Simulation summary

## TiN(100) [Fm-3m]/SiB3(110) [Imma]
r²SCAN+rVV10 results
shortest film–substrate distance: 1.55 Å
interface dipole: -1.72 eV

## P63/mmc Hf2S(10-12) on Fm-3m SrTe(100)
r²SCAN+rVV10 results
shortest film–substrate distance: 3.02 Å
interface dipole: 1.48 eV

## Pt2Si3(0001) [P63/mmc]/CaCd2P2(0001) [P-3m1]
r²SCAN+rVV10 results
shortest film–substrate distance: 2.28 Å
interface dipole: 1.31 eV

## LaCuO3(11-20) [R-3c]/ZnS(110) [F-43m]
r²SCAN+rVV10 results
shortest film–substrate distance: 1.94 Å
interface dipole: -0.26 eV